First-principles data

crystal, symmetry, case, method, result
Fe2Co3Pd, P4mm, -, r2SCAN, density of states within about 0.2 eV of the Fermi energy 0.857 states/eV per atom; degree of spin polarisation around E_F -71.21 %; highest spin magnetic moment among all atomic sites 3.171 μB
Pb2Sn2HgTe5, "P1, No. 1", -, PBEsol, density of states within about 0.2 eV of the Fermi energy 0.266 states/eV per atom
HfMnAu6, C2/m, +2.4% uniaxial strain along [010], HSE06, density of states within about 0.2 eV of the Fermi energy 0.276 states/eV per atom; degree of spin polarisation around E_F 1.67 %; highest spin magnetic moment among all atomic sites 4.613 μB; elastic strain energy 2.126 meV/atom; uniaxial stress (tension positive) 1.619 GPa
Ti2RuZn, "P4/mmm, No. 123", -, HSE06, density of states within about 0.2 eV of the Fermi energy 0.242 states/eV per atom; Fermi-surface average of v_F 3.794 10⁵ m/s
Hg3SnSeTe3, "P4/mmm, No. 123", at the lattice parameters of Pb3SnSeTe3, HSE06, density of states within about 0.2 eV of the Fermi energy 0.384 states/eV per atom
ScRuSn5, "P4/mmm, No. 123", -, PBEsol, density of states within about 0.2 eV of the Fermi energy 0.515 states/eV per atom; modulus of rigidity (Hill average) 25.45 GPa; Hill-averaged Young's modulus 69.36 GPa; elastic modulus C11 115.1 GPa; elastic modulus C12 70.26 GPa; elastic modulus C13 68.39 GPa
Y4Co2InGa3, "Cm, No. 8", -, r2SCAN, density of states within about 0.2 eV of the Fermi energy 0.780 states/eV per atom
PuMn2, "Fd-3m, No. 227", -, WC, density of states within about 0.2 eV of the Fermi energy 2.847 states/eV per atom